Within r²SCAN+rVV10, Ba3PtI4 (P63/m) is found to have a crystallographic density D_x of 5.93 g/cm^3, an energy relative to competing phases of 66 meV atom⁻¹ and a cohesive energy per atom of 4.05 eV/atom.

ordered AuGa0.5Al1.5 (Pn-3m) was studied in r2SCAN, where its crystallographic density D_x equals 8.28 g/cm^3, its energy relative to competing phases equals 2 meV atom⁻¹, its cohesive energy per atom equals 3.83 eV/atom and its DOS(E_F) equals 0.29 per eV per atom.

Within r2SCAN, Sc2OsIr (Fm-3m) is found to have a crystallographic density D_x of 11.92 g/cm^3, a cohesive energy per atom of 6.60 eV/atom and a DOS(E_F) of 0.47 per eV per atom.

K2Li3Sb (P3m1) was studied in r2SCAN, where its crystallographic density D_x equals 1.71 g/cm^3, its cohesive energy per atom equals 1.93 eV/atom and its DOS(E_F) equals 0.20 per eV per atom.

Measurements on K2LiAlF6 (high-temperature form, P3m1) find a density of 2.998 g/cm³ (single crystal, X-ray density, X-ray diffraction). rhombohedral K2LiAlF6 was studied in r2SCAN, where its crystallographic density D_x equals 3.04 g/cm^3, its energy relative to competing phases equals -37 meV atom⁻¹ and its cohesive energy per atom equals 4.70 eV/atom.

CsAuS2 (P4/mbm) was studied in r2SCAN, where its crystallographic density D_x equals 5.54 g/cm^3 and its cohesive energy per atom equals 3.22 eV/atom.

Within r2SCAN, Hf4Sn3B4 (R3m) is found to have a crystallographic density D_x of 10.73 g/cm^3, an energy relative to competing phases of 47 meV atom⁻¹, a cohesive energy per atom of 6.14 eV/atom and a DOS(E_F) of 0.16 per eV per atom.

Within r2SCAN, Na3Al2O4F (R-3m) is found to have a crystallographic density D_x of 3.52 g/cm^3, an energy relative to competing phases of 48 meV atom⁻¹ and a cohesive energy per atom of 5.06 eV/atom.

ordered Sr4.5Ca4.5Ni (R3m) was studied in r2SCAN, where its crystallographic density D_x equals 2.34 g/cm^3, its energy relative to competing phases equals 27 meV atom⁻¹, its cohesive energy per atom equals 2.20 eV/atom and its DOS(E_F) equals 0.87 per eV per atom.

ReB (Pmma) was studied in PBE, where its crystallographic density D_x equals 15.18 g/cm^3, its energy relative to competing phases equals 345 meV atom⁻¹, its cohesive energy per atom equals 7.04 eV/atom and its DOS(E_F) equals 0.46 per eV per atom.

Be2AlCrO5 (Cc) was studied in PBE, where its crystallographic density D_x equals 3.82 g/cm^3, its energy relative to competing phases equals 114 meV atom⁻¹ and its cohesive energy per atom equals 5.89 eV/atom.

Within r2SCAN, Rb2TeO3 (P-3) is found to have a crystallographic density D_x of 4.18 g/cm^3, an energy relative to competing phases of -108 meV atom⁻¹ and a cohesive energy per atom of 3.66 eV/atom.

Mg4O(SO4)3 (I-43m) was studied in PBE, where its crystallographic density D_x equals 2.61 g/cm^3, its energy relative to competing phases equals 113 meV atom⁻¹ and its cohesive energy per atom equals 4.67 eV/atom.

Within r2SCAN, NaPt3Cd4 (P4/mmm) is found to have a crystallographic density D_x of 12.36 g/cm^3, a cohesive energy per atom of 3.12 eV/atom and a DOS(E_F) of 0.28 per eV per atom.

As measured, BaThO3 (phase not stated) has a density of 7.66 g/cm³ (given as specific gravity). BaThO3 (Imma) was studied in r2SCAN, where its crystallographic density D_x equals 7.56 g/cm^3, its energy relative to competing phases equals 16 meV atom⁻¹ and its cohesive energy per atom equals 6.92 eV/atom.

Experiment gives Sr3Ga2As4 (C2/c) a density of 4.847 g/cm³ (single crystal, 200 K, calculated from X-ray cell). Within r2SCAN, Sr3Ga2As4 (C2/c) is found to have a crystallographic density D_x of 4.78 g/cm^3, an energy relative to competing phases of -6 meV atom⁻¹ and a cohesive energy per atom of 3.56 eV/atom.

Lu2Se2ClF (P21/m) was studied in r²SCAN+D4, where its crystallographic density D_x equals 6.48 g/cm^3.

KZn4BiAs2 (R-3m) was studied in r2SCAN, where its crystallographic density D_x equals 5.69 g/cm^3, its energy relative to competing phases equals 47 meV atom⁻¹, its cohesive energy per atom equals 2.11 eV/atom and its DOS(E_F) equals 0.127 per eV per atom.

VSb2 (I4/mcm) was studied in r2SCAN, where its crystallographic density D_x equals 7.62 g/cm^3, its energy relative to competing phases equals 96 meV atom⁻¹, its cohesive energy per atom equals 3.34 eV/atom and its DOS(E_F) equals 0.46 per eV per atom.

Within PBE, Gd2C (P63/mmc) is found to have a crystallographic density D_x of 7.79 g/cm^3, an energy relative to competing phases of 291 meV atom⁻¹, a cohesive energy per atom of 5.04 eV/atom and a DOS(E_F) of 0.80 per eV per atom.

In the lab, SmN (Fm-3m) shows a density of 8.5 g/cm³. SmN (Fm-3m) was studied in r2SCAN, where its crystallographic density D_x equals 8.42 g/cm^3 and its energy relative to competing phases equals -287 meV atom⁻¹.

LaRu2Al2B (P4/mmm) was studied in r2SCAN, where its crystallographic density D_x equals 6.69 g/cm^3, its energy relative to competing phases equals -28 meV atom⁻¹, its cohesive energy per atom equals 5.66 eV/atom and its DOS(E_F) equals 0.32 per eV per atom.

Within r²SCAN+U, KCrF3 (C2/m) is found to have a crystallographic density D_x of 3.38 g/cm^3.

Within r²SCAN+U, LiFe2F6 (C2) is found to have a crystallographic density D_x of 3.77 g/cm^3 and an energy relative to competing phases of 45 meV atom⁻¹.